Simulation summary

[r2SCAN] IrPt4Cu3 in I4/mmm: volume of the conventional unit cell (16 atoms) = 221.0 Å³